First-principles data

formula & symmetry & theory & shear modulus (Hill average) [GPa] & Young's modulus (Hill average) [GPa] & elastic constant C11 [GPa] & elastic constant C12 [GPa] & elastic constant C44 [GPa] & Poisson's ratio (Hill average) \\
\hline
Ba2ZrPdO6 & Fm-3m & PET-OMAD-S (machine-learned potential) & 91.27 & 230.0 & 301.8 & 88.61 & 82.29 & 0.260 \\